Calculated properties

- Lu3NiZn3Ge2 (P-62m): DFT-r2SCAN electron-phonon resistivity at 300 K 48 μΩ-cm